DFT results

| Compound | Symmetry | Theory | Result |
|---|---|---|---|
| BaIrZn3 | Pm-3m, cubic | r2SCAN | unscreened plasma frequency 4.57 eV; root-mean-square Fermi velocity 6.09 ×10⁵ m/s; ρλ 16.6 ×10⁻¹⁶ Ω m² |
| U5Re3C8 | P4/mbm, tetragonal | r2SCAN | unscreened plasma frequency 1.64 eV; root-mean-square Fermi velocity 1.54 ×10⁵ m/s; ρλ 30.3 ×10⁻¹⁶ Ω m²; smallest intraband plasma frequency 1.48 eV; highest plasma frequency ωp in any direction 1.92 eV; ρλ product along the best axis 21.8 ×10⁻¹⁶ Ω m² |
| Ag5ZnGa2 | Pbam, orthorhombic | r2SCAN | unscreened plasma frequency 7.68 eV; root-mean-square Fermi velocity 11.4 ×10⁵ m/s; ρλ 9.80 ×10⁻¹⁶ Ω m²; smallest intraband plasma frequency 7.59 eV; highest plasma frequency ωp in any direction 7.79 eV; ρλ product along the best axis 9.39 ×10⁻¹⁶ Ω m² |
| La3Au8Sn3 | C2/m, monoclinic | r2SCAN | unscreened plasma frequency 3.26 eV; root-mean-square Fermi velocity 4.97 ×10⁵ m/s; ρλ 24.5 ×10⁻¹⁶ Ω m²; smallest intraband plasma frequency 2.92 eV; highest plasma frequency ωp in any direction 3.58 eV; ρλ product along the best axis 20.3 ×10⁻¹⁶ Ω m² |
| SrLa4P5 | Immm, orthorhombic | r²SCAN+rVV10 | unscreened plasma frequency 2.25 eV; root-mean-square Fermi velocity 2.70 ×10⁵ m/s; ρλ 28.8 ×10⁻¹⁶ Ω m²; smallest intraband plasma frequency 1.75 eV; highest plasma frequency ωp in any direction 2.58 eV; ρλ product along the best axis 22.3 ×10⁻¹⁶ Ω m² |
| La4NiRu2 | Fdd2, orthorhombic | r2SCAN | unscreened plasma frequency 1.63 eV; root-mean-square Fermi velocity 2.00 ×10⁵ m/s; ρλ 39.8 ×10⁻¹⁶ Ω m²; smallest intraband plasma frequency 1.62 eV; highest plasma frequency ωp in any direction 1.65 eV; ρλ product along the best axis 38.5 ×10⁻¹⁶ Ω m² |
| CaYPd5As2 | P4/mmm, tetragonal | r2SCAN | unscreened plasma frequency 3.32 eV; root-mean-square Fermi velocity 6.03 ×10⁵ m/s; ρλ 28.1 ×10⁻¹⁶ Ω m²; smallest intraband plasma frequency 2.65 eV; highest plasma frequency ωp in any direction 3.60 eV; ρλ product along the best axis 24.6 ×10⁻¹⁶ Ω m² |
| CoNi3Ir2 | Fddd, orthorhombic | r2SCAN | unscreened plasma frequency 3.81 eV; root-mean-square Fermi velocity 2.66 ×10⁵ m/s; ρλ 10.4 ×10⁻¹⁶ Ω m²; smallest intraband plasma frequency 3.16 eV; highest plasma frequency ωp in any direction 4.37 eV; ρλ product along the best axis 8.06 ×10⁻¹⁶ Ω m² |